We ran r2SCAN on Cu1 Pd5 Pt6 (Immm) and found that its ε_2^inter(3 eV) is 11 and its ε_2^inter(5 eV) is 4.3.